DFT results

- Mn12Ca2P7 (No. 174): r2SCAN (remark: metallic, and in good metals electrons carry most of the heat) Pugh's ductility index (B/G) 1.25, longitudinal acoustic velocity 5.72 km/s, sound velocity vT (shear mode) 3.56 km/s, mean acoustic wave velocity 3.92 km/s, θ_Debye 479 K, κph,min 1.2 W/m·K
- Co3Al3Si (R-3m): r2SCAN (remark: metallic, and in good metals electrons carry most of the heat) Pugh's ductility index (B/G) 1.68, longitudinal acoustic velocity 7.53 km/s, sound velocity vT (shear mode) 4.34 km/s, mean acoustic wave velocity 4.82 km/s, θ_Debye 620 K, κph,min 1.7 W/m·K
- CuEuOSe (No. 129): r2SCAN (remark: metallic, and in good metals electrons carry most of the heat) Pugh's ductility index (B/G) 1.93, longitudinal acoustic velocity 3.72 km/s, sound velocity vT (shear mode) 2.06 km/s, mean acoustic wave velocity 2.29 km/s, θ_Debye 263 K, κph,min 0.64 W/m·K
- MgPo (F-43m): r2SCAN+rVV10 Pugh's ductility index (B/G) 3.01, longitudinal acoustic velocity 3.01 km/s, sound velocity vT (shear mode) 1.44 km/s, mean acoustic wave velocity 1.62 km/s, θ_Debye 146 K, κph,min 0.30 W/m·K